[r2SCAN meta-GGA] Zn3TiO5 [Pmn21]: formation energy = -2.17 eV per atom